Calculated properties

When monoclinic BaIN$_{3}$ (space group P2$_{1}$/m) is calculated with DFT (r2SCAN), the D$_{calc}$ is 4.40 g/cm³, the signed distance to the hull of all other phases (positive above) is 63 meV/atom and the E$_{coh}$ per atom is 4.30 eV/atom.
When PdPtTe2 (space group P-3m1) is calculated with r2SCAN+rVV10, the D$_{calc}$ is 10.72 g/cm³, the signed distance to the hull of all other phases (positive above) is 110 meV/atom, the E$_{coh}$ per atom is 4.18 eV/atom and the DOS at E$_{F}$ is 0.49 per eV per atom.
When Rb4WRe2O12 (space group C2) is calculated with DFT (r2SCAN), the D$_{calc}$ is 4.57 g/cm³, the signed distance to the hull of all other phases (positive above) is 36 meV/atom and the E$_{coh}$ per atom is 5.29 eV/atom.
When cubic AlP$_{2}$ (space group Pa$\bar{3}$) is calculated with DFT (r2SCAN), the D$_{calc}$ is 2.80 g/cm³, the signed distance to the hull of all other phases (positive above) is 235 meV/atom, the E$_{coh}$ per atom is 3.72 eV/atom and the DOS at E$_{F}$ is 0.46 per eV per atom.
When tetragonal BaGe$_{2}$Mg$_{4}$ (space group P4$_{2}$/mnm) is calculated with DFT (r2SCAN), the D$_{calc}$ is 3.72 g/cm³, the signed distance to the hull of all other phases (positive above) is 43 meV/atom, the E$_{coh}$ per atom is 2.76 eV/atom and the DOS at E$_{F}$ is 0.36 per eV per atom.
When tetragonal InPd$_{2}$ (space group I4/mmm) is calculated with DFT (r2SCAN), the D$_{calc}$ is 10.97 g/cm³, the E$_{coh}$ per atom is 4.03 eV/atom and the DOS at E$_{F}$ is 0.369 per eV per atom.
We ran DFT (r2SCAN) on tetragonal Ge$_{3}$Nb$_{2}$Ti$_{3}$ (space group I4/m) and found that its D$_{calc}$ is 7.05 g/cm³, its signed distance to the hull of all other phases (positive above) is 18 meV/atom, its E$_{coh}$ per atom is 5.47 eV/atom and its DOS at E$_{F}$ is 0.67 per eV per atom.
We ran DFT (r2SCAN) on K3NiO2 (space group I4/mmm) and found that its D$_{calc}$ is 2.73 g/cm³, its signed distance to the hull of all other phases (positive above) is 15 meV/atom and its E$_{coh}$ per atom is 3.30 eV/atom.
We ran DFT (PBE) on TiF3 (space group Pm-3m) and found that its D$_{calc}$ is 2.827 g/cm³, its mean distance to the closest neighbouring atom is 1.975 Å, its lattice parameter a is 3.949 Å and its average of the 6 shortest interatomic distances from the Ti site is 1.975 Å. When TiF3 (R-3c) is measured, the density is 3 g/cm³ (powder).
When AgSbF6 (space group R-3) is calculated with r2SCAN+rVV10, the D$_{calc}$ is 5.56 g/cm³, the signed distance to the hull of all other phases (positive above) is 8 meV/atom and the E$_{coh}$ per atom is 3.65 eV/atom. As measured, AgSbF6 (KSbF6 type, cubic, Ia-3) has a density of 4.75 g/cm³ (pycnometry).
We ran DFT (r2SCAN) on LaRu2Si2N (space group I4/mmm) and found that its D$_{calc}$ is 7.10 g/cm³, its signed distance to the hull of all other phases (positive above) is 5 meV/atom, its E$_{coh}$ per atom is 6.14 eV/atom and its DOS at E$_{F}$ is 0.22 per eV per atom.
When tetragonal BePSc (space group I4$_{1}$md) is calculated with DFT (r2SCAN), the D$_{calc}$ is 3.42 g/cm³, the signed distance to the hull of all other phases (positive above) is 71 meV/atom, the E$_{coh}$ per atom is 4.79 eV/atom and the DOS at E$_{F}$ is 0.04 per eV per atom.
When orthorhombic AgNaS (space group Cmcm) is calculated with r2SCAN+rVV10, the D$_{calc}$ is 4.44 g/cm³, the signed distance to the hull of all other phases (positive above) is 40 meV/atom and the E$_{coh}$ per atom is 3.15 eV/atom.
We ran DFT (r2SCAN) on beta-O$_{2}$Pt (space group Pnnm) and found that its D$_{calc}$ is 11.73 g/cm³, its signed distance to the hull of all other phases (positive above) is -171 meV/atom and its E$_{coh}$ per atom is 4.41 eV/atom. In the lab, O2Pt (phase not stated) shows a density of 10200 kg/m³, or 10.2 g/cm³ (298 K).
We ran r2SCAN+rVV10 on rhombohedral LuSe$_{2}$Tl (space group R$\bar{3}$m) and found that its D$_{calc}$ is 8.14 g/cm³, its signed distance to the hull of all other phases (positive above) is -72 meV/atom and its E$_{coh}$ per atom is 4.63 eV/atom.
When cubic InLi$_{2}$Sn (space group F$\bar{4}$3m) is calculated with DFT (r2SCAN), the D$_{calc}$ is 4.71 g/cm³, the signed distance to the hull of all other phases (positive above) is 153 meV/atom, the E$_{coh}$ per atom is 2.42 eV/atom and the DOS at E$_{F}$ is 0.62 per eV per atom.